## Ca2InSn in P2_1/m
DFT (r2SCAN) results
volume: 31 Å^3/atom

## Y6C2OS3 in C2/m
DFT (r2SCAN) results
remark: metallic, and in good metals electrons carry most of the heat
K/μ: 1.46
compressional wave velocity: 6.58 km s⁻¹
transverse elastic wave velocity vt: 3.94 km s⁻¹
vm: 4.36 km s⁻¹
θD: 491 K
κL,min: 1.2 W/m-K

## Pb3O5 in Cmce
DFT (r2SCAN) results
ρ: 9.55 g/cm3
energy relative to competing phases: 53 meV/atom
E_coh per atom: 3.83 eV/atom

## W4MoCr5 in P4/mmm
DFT (r2SCAN) results
rigidity modulus: 139 GPa
tensile modulus: 359 GPa
Poisson's ratio (μ): 0.29
ρ: 13.3 g/cm3
B: 283 GPa
elastic anisotropy (universal index): 0.25

## HfCoZn11 in C2/m
DFT (r2SCAN) results
net magnetic moment μ: 0.1 μ_B/atom

## Cs2Te5 in Cmcm
HSE06+SOC results
600 K conductivity-to-relaxation-time ratio (undoped): 0.0019 ×10¹⁸ per Ω m s
900 K conductivity-to-relaxation-time ratio (undoped): 0.053 ×10¹⁸ per Ω m s

## Al2O3 in C2/m
DFT (r2SCAN) results
elastic constant C46: -47.2 GPa

## hexagonal La2O3, (O_{i}–Ge_{La}) defect complex
hybrid DFT (HSE06) results
remark: the host may rearrange around O_i(+2)
binding energy for Ge_{La}• + O_{i}•• ⇌ (Ge_{La}–O_{i})••• (> 0 is attractive): -0.04 eV

## cotunnite-type SrH2 (001) surface, H termination above Sr, from the bulk band edges
DFT (r2SCAN) results
surface IP: 4.6 eV

## La8Co3Ru in Cm
DFT (r2SCAN) results
electron occupation of the 4d subshell per ruthenium atom: 7.4
band center ε_4d − EF of occupied Ru states: -2.52 eV

## In4PbBi3 in I4/mcm
r²SCAN+rVV10 results
reflectance at a wavelength of 450 nm: 80 %
reflectance at a wavelength of 550 nm: 82 %
reflectance at a wavelength of 633 nm: 81 %
reflectance at a wavelength of 650 nm: 81 %

## YAc(BO3)2 in C2/c
DFT (r2SCAN) results
dNN(B–O): 1.37 Å
dNN(Y–O): 2.26 Å
dNN(Ac–O): 2.56 Å

## CsAuPSeS2 in C2/m
r²SCAN+rVV10 results
Se-site Vzz: 50.7 ×10²¹ V/m²
Se quadrupolar asymmetry parameter ηQ: 0.18
S-site Vzz: 17.3 ×10²¹ V/m²
S quadrupolar asymmetry parameter ηQ: 0.95
magnitude of the S quadrupole coupling constant: 29.0 MHz
highest S NQR frequency: 16.5 MHz

## Zr6TaIn5 in Cmmm
DFT (r2SCAN) results
ε2 at 3 eV excluding the intraband (Drude) term: 15
ε2 at 5 eV excluding the intraband (Drude) term: 9.9

## BaGa4Al3 in P4/mmm
DFT-LDA results
density of states within about 0.4 eV of the Fermi energy: 0.293 states/eV per atom

## Ba8Bi4H2O in I4/mmm
r²SCAN+rVV10 shifted to the HSE06 gap results
RI (long-wavelength limit): 2.99
ion-clamped dielectric constant: 8.92
real refractive index (589 nm): 3.76
Δn (long-wavelength limit): 0.064
optical birefringence at 589 nm: 0.458
photon energy at which the direct absorption coefficient reaches 1 μm⁻¹: 1.08 eV